{"formula": "SrGaAlS4", "sg": "P4/nbm", "xc": "r2SCAN", "single-crystal elastic constant C11 [GPa]": 62.1, "single-crystal elastic constant C12 [GPa]": 21.8, "single-crystal elastic constant C13 [GPa]": 18.2, "single-crystal elastic constant C33 [GPa]": 120, "single-crystal elastic constant C44 [GPa]": 22.7, "single-crystal elastic constant C66 [GPa]": 20.1}
{"formula": "monoclinic Y6PTe3Se2", "sg": "C2/m", "xc": "r2SCAN+rVV10", "single-crystal elastic constant C44 [GPa]": 59.6, "single-crystal elastic constant C55 [GPa]": 59.4, "single-crystal elastic constant C66 [GPa]": 41.9, "single-crystal elastic constant C15 [GPa]": -23.4, "single-crystal elastic constant C25 [GPa]": 23.5, "single-crystal elastic constant C35 [GPa]": 0.7}
{"formula": "Zn4MnS5", "sg": "Cm", "xc": "r2SCAN", "single-crystal elastic constant C44 [GPa]": 38.5, "single-crystal elastic constant C55 [GPa]": 31.9, "single-crystal elastic constant C66 [GPa]": 23.2, "single-crystal elastic constant C15 [GPa]": 4.1, "single-crystal elastic constant C25 [GPa]": 9.4, "single-crystal elastic constant C35 [GPa]": -13.3}
{"formula": "trigonal CuScTe2", "sg": "P3m1", "xc": "r2SCAN+rVV10", "single-crystal elastic constant C11 [GPa]": 104, "single-crystal elastic constant C12 [GPa]": 46.2, "single-crystal elastic constant C13 [GPa]": 41.2, "single-crystal elastic constant C33 [GPa]": 97.8, "single-crystal elastic constant C44 [GPa]": 24.0, "single-crystal elastic constant C14 [GPa]": 6.8}
{"formula": "orthorhombic Ba2Sr2Fe4O11", "sg": "Cmmm", "xc": "r2SCAN+U", "single-crystal elastic constant C44 [GPa]": 85.2, "single-crystal elastic constant C55 [GPa]": 114, "single-crystal elastic constant C66 [GPa]": 81.8}
{"formula": "Sr2Zn3(PO4)2(TeO3)2", "sg": "P21/c", "xc": "r2SCAN", "single-crystal elastic constant C11 [GPa]": 150, "single-crystal elastic constant C12 [GPa]": 53.0, "single-crystal elastic constant C13 [GPa]": 63.4, "single-crystal elastic constant C22 [GPa]": 91.4, "single-crystal elastic constant C23 [GPa]": 37.9, "single-crystal elastic constant C33 [GPa]": 119}
{"formula": "orthorhombic Ba2BeP2", "sg": "Ibam", "xc": "r2SCAN+rVV10", "single-crystal elastic constant C44 [GPa]": 13.9, "single-crystal elastic constant C55 [GPa]": 22.3, "single-crystal elastic constant C66 [GPa]": 17.8}
{"formula": "monoclinic BaMnS3", "sg": "C2/c", "xc": "r2SCAN", "single-crystal elastic constant C46 [GPa]": 1.8}